Simulation summary

## LaMnAs2 [P4/nmm]
DFT-r2SCAN results
E_hull: 96 meV per atom
cohesive energy per atom: 4.27 eV per atom
total DOS at the Fermi energy: 0.38 per eV per atom
unenhanced Sommerfeld coefficient γ: 3.56 mJ/(mol K²)
ρ_calc: 6.47 g cm⁻³

## PtAu7 [Fm-3m]
DFT-r2SCAN results
E_hull: 4 meV per atom
cohesive energy per atom: 3.70 eV per atom
total DOS at the Fermi energy: 0.26 per eV per atom
unenhanced Sommerfeld coefficient γ: 4.96 mJ/(mol K²)
ρ_calc: 19 g cm⁻³
formation energy with SOC: 0.004 eV per atom

## Mg2ZnGa [P21/m]
DFT-r2SCAN results
E_hull: 28 meV per atom
cohesive energy per atom: 2.07 eV per atom
total DOS at the Fermi energy: 0.27 per eV per atom
unenhanced Sommerfeld coefficient γ: 2.52 mJ/(mol K²)
ρ_calc: 4.14 g cm⁻³

## Ag2Au9Ga4 [P-3m1]
DFT-r2SCAN results
E_hull: 81 meV per atom
cohesive energy per atom: 3.26 eV per atom
total DOS at the Fermi energy: 0.33 per eV per atom
unenhanced Sommerfeld coefficient γ: 11.7 mJ/(mol K²)
ρ_calc: 13.91 g cm⁻³
formation energy with SOC: -0.072 eV per atom